Simulation summary

Fe₇Ni₃ (C2/m), point defect Coᵢ by r²SCAN (remark: with one Fe atom pushed out of its site) => volume that one added Co atom takes up 18.4 Å³